Calculated properties

crystal & symmetry & method & result \\
\hline
TlBaPbBiAsF5 & #31 & rev-vdW-DF2 & conventional cell volume 442.6 Å³; number of formula units Z 2 \\
barium ruthenium trioxide (BaRuO3) & #31 & r2SCANh & conventional cell volume 294.0 Å³; number of atoms in the cell 20 \\
BaAlGe & #194 & r²SCAN & conventional cell volume 341.3 Å³; number of formula units Z 4 \\
YZnIn & Imm2 & PET-MAD-S 1.6 (machine-learned potential) & conventional cell volume (Z = 4) 271.5 Å³ \\
PbCdSn2S4 & #10 & MACE-MPA-0 (machine-learned potential) & conventional cell volume (Z = 1) 195.5 Å³ \\
calcium difluoride (CaF2) & #136 & PET-MAD-S 1.6+D3(BJ) (machine-learned potential) & conventional cell volume (6 atoms) 94.62 Å³ \\
Mg2Zn3Te5 & #119 & GGA-PBEsol & conventional cell volume 600.4 Å³; number of formula units Z 2; volume per atom 30.02 Å³ \\
titanium(IV) oxide (TiO2) & #152 & GFN1-xTB (tight binding) & conventional cell volume (Z = 3) 153.2 Å³ \\
Rb3HI2 & #123 & PET-OMat-S+D3(BJ) (machine-learned potential) & conventional cell volume (6 atoms) 282.0 Å³ \\
KPt2F11 & #72 & r²SCAN & conventional cell volume (Z = 4) 958.7 Å³ \\
Ba3GeSi2O9 & #8 & r²SCAN & conventional cell volume (Z = 2) 520.5 Å³ \\
CsScHf3N5 & #160 & r2SCAN+rVV10 & conventional cell volume (hexagonal axes) 407.4 Å³; number of atoms in the cell 30 \\